Computed values

Crystal	Space group	Theory	Result
K₂NaLuF₆	Fm-3m, #225	r2SCAN	hydrostatic pressure coefficient of the energy gap 46.0 meV/GPa; calculated band gap volume deformation potential -2.02 eV; calculated dE_g^dir/d ln V -2.02 eV; K 44.0 GPa
Li₂PuF₈	C2/m, #12	r2SCAN	cell volume per atom 12.3 Å^3/atom